Computed values

1. VGeAs in P4/nmm: DFT-r2SCAN interband ε2 (3 eV) 31, interband ε2 (5 eV) 17
2. KAcTe2 in R-3m: r2SCAN+rVV10 nearest neighbours (Ac–Te) 3.34 Å, nearest neighbours (K–Te) 3.55 Å
3. karrooite (MgTi2O5) in Cmcm, Ti on Mg's site, in the growth that favours it most: r2SCAN with HSE06 band edges (remark: further charges may be stable) formation energy with Fermi level at valence band top (charge +2) -7.54 eV, formation energy with Fermi level at valence band top (charge +1) -3.81 eV
4. BaSr2S3 in C2/c: PBEsol+SOC hole mass (harmonic mean over directions) 0.533 m_e, energy relative to the Immm order -0.419 meV/atom
5. SrNi2Si2 in Cmcm: DFT-r2SCAN states at the Fermi level per eV per atom of its element (Sr 4d) 0.25, states at the Fermi level per eV per atom of its element (Ni 3d) 0.36, states at the Fermi level per eV per atom of its element (Si 3p) 0.28
6. LaYCo2Ru2 in P-4m2, (101) surface: DFT-PBEsol surface energy 1.62 J/m²
7. SrPS4 in P-1, (110) surface, 10.8 Å film: HSE12 surface ionization energy 6.89 eV
8. Co3Ir in P63/mmc: r2SCAN + SOC magnetic anisotropy constant 4.55 MJ/m³, magnetic anisotropy energy 0.45 meV per magnetic atom, magnetic anisotropy field 7.1 T, magnetic hardness parameter 1.48, bound on the energy product 521 kJ/m³, spin magnetisation 1.62 T